DFT results

GGA-PBEsol predicts that Li3Sc5W12Si16 (space group P1, #1) has an excess of the states just below the Fermi level over those just above of -30 % and a density of states on the side that has fewer of 0.22 per eV per atom.

r2SCAN meta-GGA gives LiBaH3 (space group Pm-3m, #221) a rms displacement along one axis at 0 K (Li) of 0.087 Å, a rms displacement along one axis at 0 K (Ba) of 0.038 Å and a rms displacement along one axis at 0 K (H) of 0.150 Å.